Computed values

Ti2NbBi in P4/mmm by PET-OMat-S (machine-learned potential) => cell volume V 76.86 Å³, number of atoms in the cell 4
Sb<sub>2</sub>O<sub>3</sub> in #227 by PET-OMAD-S+D3(BJ) (machine-learned potential) => cell volume V (Z = 16) 1259 Å³
Ca<sub>3</sub>GeS<sub>4</sub> in #25 by GGA-PBEsol => cell volume V 174.6 Å³, number of atoms in the cell 8
BiSeO in #139 by GGA-PBEsol => cell volume V (Z = 4) 243.1 Å³
WAs<sub>2</sub> in #12 by r²SCAN => cell volume V 204.1 Å³, number of formula units Z 4, volume per atom 17.01 Å³
Pd<sub>5</sub>Pt<sub>3</sub>Se<sub>8</sub> in #1 by PET-OMat-S (machine-learned potential) => cell volume V (16 atoms) 326.5 Å³
FePtP<sub>4</sub> in #14 by r²SCAN => cell volume V 176.5 Å³, number of formula units Z 2, volume per atom 14.71 Å³
PrCrO<sub>3</sub> in #167 by r²SCAN => cell volume V (hexagonal axes, Z = 6) 344.5 Å³
SnHPO<sub>4</sub> in #14 by r2SCAN+rVV10 => cell volume V 351.4 Å³, number of atoms in the cell 28
Hg3ZnSe2Te2 in R3m by PET-OMat-S (machine-learned potential) => cell volume V (hexagonal axes) 767.9 Å³, number of formula units Z 3, volume per atom 32.00 Å³
Cr<sub>4</sub>RuIr<sub>4</sub> in #44 by GGA-PBEsol => cell volume V (Z = 2) 231.1 Å³, volume per atom 12.84 Å³
cubic Laves phase SrIr<sub>2</sub> by GGA-PBE => cell volume V (24 atoms) 465.8 Å³, volume per atom 19.41 Å³